MS-PBEl predicts that AgAl2Zr [#123] has a conventional cell volume of 70.66 Å³, a number of atoms in the cell of 4 and a volume per atom of 17.67 Å³. r2SCAN+rVV10 gives BeAlAsPo [R3m] a conventional cell volume (hexagonal axes, 12 atoms) of 285.8 Å³ and a volume per atom of 23.82 Å³. r²SCAN predicts that Ca4Ga12Pt [#229] has a conventional cell volume (Z = 2) of 651.8 Å³. GGA-PBEsol predicts that Ca2N3PSnZr [#6] has a conventional cell volume (Z = 1) of 124.8 Å³. GGA-PBE gives LuO6TaTi [#9] a conventional cell volume (36 atoms) of 425.2 Å³. LDA gives Ag2IrRh [#156] a conventional cell volume of 59.04 Å³ and a number of formula units Z of 1. r²SCAN predicts that FeNi3 [#139] has a conventional cell volume of 86.71 Å³ and a number of atoms in the cell of 8. r2SCAN+rVV10 gives AgCsTe2Zn [#67] a conventional cell volume of 678.0 Å³ and a number of formula units Z of 4. r2SCAN+rVV10 gives K2LaNpTe4 [#10] a conventional cell volume (Z = 1) of 300.8 Å³. GGA-PBEsol predicts that HfS4Zr [#166] has a conventional cell volume (hexagonal axes, 18 atoms) of 329.4 Å³ and a volume per atom of 18.30 Å³. rVV10 gives As4BeGe2Mg [#82] a conventional cell volume (Z = 2) of 373.3 Å³ and a volume per atom of 23.33 Å³. LDA gives Hf2InN2 [P2/m] a conventional cell volume (Z = 2) of 154.4 Å³ and a volume per atom of 15.44 Å³. r²SCAN gives WReCo2B2 [Pmn21] a conventional cell volume (12 atoms) of 119.0 Å³. LDA predicts that AsBeK2PRb2 [#160] has a conventional cell volume (hexagonal axes) of 683.8 Å³ and a number of atoms in the cell of 21. LAK predicts that Ga3AlNSb3 [R3m] has a conventional cell volume (hexagonal axes) of 628.7 Å³ and a number of atoms in the cell of 24. r2SCAN+D3(BJ)-ATM gives GeN2OSi [#4] a conventional cell volume of 126.9 Å³ and a number of formula units Z of 2. optB88-vdW predicts that W2N (ditungsten nitride) [#194] has a conventional cell volume (6 atoms) of 74.50 Å³ and a volume per atom of 12.42 Å³. PET-OMat-S (machine-learned potential) predicts that AlGa3Ge4Pt4 [#215] has a conventional cell volume of 218.8 Å³ and a number of formula units Z of 1. r²SCAN predicts that C3TaV2 [#187] (remark: doubtful) has a conventional cell volume of 121.3 Å³ and a number of formula units Z of 2. EAM (force field) predicts that Ni8CuAu [C2/m] has a conventional cell volume of 230.7 Å³ and a number of formula units Z of 2. GGA-PBE predicts that spinel mercury indium sulfide has a conventional cell volume (Z = 8) of 1350 Å³ and a volume per atom of 24.10 Å³. HSE06+D3 gives SiSe2 (silicon diselenide) [#164] a conventional cell volume of 64.75 Å³ and a number of formula units Z of 1. LDA predicts that Fe3Ni3Se8 [#12] has a conventional cell volume of 425.1 Å³ and a number of atoms in the cell of 28. PET-MAD-S 1.6 (machine-learned potential) gives Ge2HgS4Sn [#65] a conventional cell volume (16 atoms) of 341.8 Å³. r²SCAN gives Ag24Al6F48GdIn [#1] a conventional cell volume (80 atoms) of 1062 Å³. r2SCAN+U predicts that Mn2O4Tc [#44] has a conventional cell volume of 324.2 Å³ and a number of atoms in the cell of 28. GGA-PBE gives Mg3NiC4 [Immm] a conventional cell volume of 177.7 Å³, a number of atoms in the cell of 16 and a volume per atom of 11.11 Å³. PET-MAD-S 1.6 (machine-learned potential) predicts that HgTa3 [#223] has a conventional cell volume (8 atoms) of 146.2 Å³. r²SCAN gives CsHgRbTe [#129] a conventional cell volume of 342.0 Å³ and a number of formula units Z of 2. MACE-MPA-0 (machine-learned potential) predicts that O8TiVW2 [#65] (remark: doubtful: it relaxed to a cell whose proportions differ from the given one's by over 8%) has a conventional cell volume (Z = 2) of 276.8 Å³ and a volume per atom of 11.53 Å³. HSE gives Pb5Se4Te [#166] a conventional cell volume (hexagonal axes, 30 atoms) of 910.9 Å³. r²SCAN gives AlKTe2 [#140] a conventional cell volume of 524.2 Å³ and a number of formula units Z of 4.